Calculations on a-Hf₃₀.₄Mg₇.₈Al₂.₉O₃₀.₆N₂₈.₃ with r²SCAN+rVV10 (remark: a learned potential made the glass) yield a mean Born charge (Al) of 2.90 e, a mean Born charge (Hf) of 4.67 e, a mean Born charge (Mg) of 2.16 e, a mean Born charge (N) of -3.13 e and a mean Born charge (O) of -2.58 e. With r²SCAN+rVV10, we obtain for amorphous Ga-doped ZnO (22 cation % Ga) (remark: a learned potential made the glass) a mean Born charge (Ga) of 2.81 e, a mean Born charge (O) of -2.02 e and a mean Born charge (Zn) of 2.08 e.